Simulation summary

compound; space group; theory; remark; result
Cd3ZnSe4; P-43m; r2SCAN and r2SCAN+rVV10; signs depend on the cell's orientation; ions' part of the Pockels coefficient (r41) -0.69 pm/V
Sc2P3N7; P-42_1m, No. 113; DFT-r2SCAN; signs depend on the cell's orientation; "ions' part of the Pockels coefficient (r63) 0.14 pm/V; ions' part of the Pockels coefficient (r41) -0.20 pm/V"
Hf2ZrGeO8; I-42m, No. 121; DFT-r2SCAN; signs depend on the cell's orientation; "ions' part of the Pockels coefficient (r41) -1.17 pm/V; ions' part of the Pockels coefficient (r63) -0.44 pm/V"
Tl3VSe4; I-43m, No. 217; r2SCAN and r2SCAN+rVV10; signs depend on the cell's orientation; ions' part of the Pockels coefficient (r41) -0.28 pm/V
KBePO4; Pna21; DFT-r2SCAN; signs depend on the cell's orientation; "ions' part of the Pockels coefficient (r42) -0.43 pm/V; ions' part of the Pockels coefficient (r23) -0.39 pm/V; ions' part of the Pockels coefficient (r13) 0.50 pm/V; ions' part of the Pockels coefficient (r33) 0.08 pm/V; ions' part of the Pockels coefficient (r51) 0.11 pm/V"
δ-BiB3O6; -; DFT-r2SCAN; signs depend on the cell's orientation; "ions' part of the Pockels coefficient (r33) -8.12 pm/V; ions' part of the Pockels coefficient (r13) -3.98 pm/V; ions' part of the Pockels coefficient (r23) -3.32 pm/V; ions' part of the Pockels coefficient (r51) -0.95 pm/V; ions' part of the Pockels coefficient (r42) -0.67 pm/V"
Ba3Sn2; P4_32_12, No. 96; DFT-r2SCAN; signs depend on the cell's orientation; ions' part of the Pockels coefficient (r41) -0.73 pm/V
Ag2BeSnSe4; I-4, No. 82; r2SCAN and r2SCAN+rVV10; signs depend on the cell's orientation; "ions' part of the Pockels coefficient (r41) -1.65 pm/V; ions' part of the Pockels coefficient (r63) -0.89 pm/V; ions' part of the Pockels coefficient (r13) -0.11 pm/V; ions' part of the Pockels coefficient (r51) 0.14 pm/V"
Y2AgCuO4; P-6m2; DFT-r2SCAN; signs depend on the cell's orientation; ions' part of the Pockels coefficient (r22) -0.13 pm/V
BaAg2SnSeS3; P1, No. 1; r2SCAN and r2SCAN+rVV10; signs depend on the cell's orientation; "ions' part of the Pockels coefficient (r43) 3.36 pm/V; ions' part of the Pockels coefficient (r53) 2.95 pm/V; ions' part of the Pockels coefficient (r22) -1.72 pm/V; ions' part of the Pockels coefficient (r11) -1.73 pm/V; ions' part of the Pockels coefficient (r32) 1.20 pm/V; ions' part of the Pockels coefficient (r21) 1.30 pm/V"
Al3O3(PO4); R3m, No. 160; DFT-r2SCAN; signs depend on the cell's orientation; "ions' part of the Pockels coefficient (r22) 0.71 pm/V; ions' part of the Pockels coefficient (r13) 0.62 pm/V; ions' part of the Pockels coefficient (r51) 0.40 pm/V; ions' part of the Pockels coefficient (r33) 0.13 pm/V"
AuGaS2; Cc, No. 9; DFT-r2SCAN; signs depend on the cell's orientation; "ions' part of the Pockels coefficient (r13) 1.00 pm/V; ions' part of the Pockels coefficient (r23) -0.30 pm/V; ions' part of the Pockels coefficient (r42) -0.17 pm/V; ions' part of the Pockels coefficient (r51) 0.07 pm/V; ions' part of the Pockels coefficient (r21) -0.97 pm/V; ions' part of the Pockels coefficient (r53) -0.76 pm/V"
TaSb3O8; Pc; DFT-r2SCAN; signs depend on the cell's orientation; "ions' part of the Pockels coefficient (r23) -3.66 pm/V; ions' part of the Pockels coefficient (r13) 3.46 pm/V; ions' part of the Pockels coefficient (r53) 3.08 pm/V; ions' part of the Pockels coefficient (r42) -2.25 pm/V; ions' part of the Pockels coefficient (r51) 1.63 pm/V; ions' part of the Pockels coefficient (r62) 1.03 pm/V"
Rb3VO(CO3)(O2)2; Cm, No. 8; DFT-r2SCAN; signs depend on the cell's orientation; "ions' part of the Pockels coefficient (r51) -1.89 pm/V; ions' part of the Pockels coefficient (r13) -0.98 pm/V; ions' part of the Pockels coefficient (r11) -0.74 pm/V; ions' part of the Pockels coefficient (r33) -1.70 pm/V; ions' part of the Pockels coefficient (r31) -0.86 pm/V; ions' part of the Pockels coefficient (r42) -1.05 pm/V"
ScGeSbO6; P4_2nm, No. 102; DFT-r2SCAN; signs depend on the cell's orientation; "ions' part of the Pockels coefficient (r33) 0.07 pm/V; ions' part of the Pockels coefficient (r13) -0.04 pm/V; ions' part of the Pockels coefficient (r51) 0.07 pm/V"
Be2GeSiP4; I-4; DFT-r2SCAN; signs depend on the cell's orientation; "ions' part of the Pockels coefficient (r63) 0.20 pm/V; ions' part of the Pockels coefficient (r41) 0.30 pm/V; ions' part of the Pockels coefficient (r51) -0.02 pm/V; ions' part of the Pockels coefficient (r13) -0.06 pm/V"